Calculated properties

crystal  space group  case  functional  result
ZrCu2Te2S  C2/m  -  DFT (r2SCAN)  Pugh's ratio B/G 1.92; longitudinal sound velocity 3.43 km/s; transverse wave speed cT 1.90 km/s; mean acoustic wave velocity 2.12 km/s; ΘD 218 K; minimum lattice thermal conductivity κ_min 0.48 W m⁻¹ K⁻¹
Imma MgB7(011) on C2/c Ta2O5(100)  -  -  r²SCAN+rVV10 with HSE06 band edges  valence band lineup (MgB7 measured from Ta2O5) 3.37 eV; conduction band lineup (MgB7 measured from Ta2O5) 0.84 eV
cesium cobalt iron selenide (Cs2CoFeSe4)  Fddd  -  r²SCAN+rVV10  electric field gradient Vzz at Cs 3.85 ×10²¹ V/m²; Cs-site field-gradient asymmetry parameter 0.77; magnitude of the Cs quadrupole coupling constant 0.319 MHz; highest ν_NQR(Cs) 0.064 MHz; electric field gradient Vzz at Co 12.3 ×10²¹ V/m²; Co-site field-gradient asymmetry parameter 0.77
RuAgBrCl6  P1  -  r²SCAN+rVV10  distance between the nearest ruthenium and chlorine atoms 2.26 Å; distance between the nearest bromine and chlorine atoms 2.35 Å; distance between the nearest silver and chlorine atoms 2.57 Å
AgS2O7  P-1  at 300 K  DFT (r2SCAN)  frequency at which the normalised accumulated lattice thermal conductivity for 100 nm crystallites reaches 50% 45 1/cm
Fe4RhPt  F-43m  -  r²SCAN + spin-orbit coupling  orbital moment μL of Fe for spins parallel to the a axis 0.057 μ_B; orbital moment μL of Rh for spins parallel to the a axis 0.029 μ_B; orbital moment μL of Pt for spins parallel to the a axis 0.089 μ_B
barium indium silicide (BaIn2Si2)  Cmcm  -  DFT (r2SCAN)  bare conduction-electron plasma energy Ep 2.45 eV; minimum unscreened ħω_p over polarizations 1.95 eV; energy of the lowest-lying plasmon 11.66 eV; solar-weighted absorptance of an optically thick sample 51 %; T_lum (film thickness 10 nm) 17 %; width of the photon-energy range with hyperbolic dispersion 0.07 eV
Ca2Sc2Sb2P  I4/mmm  (100) surface, 4.8 Å film  DFT (r2SCAN)  calculated energy band gap 0.00 eV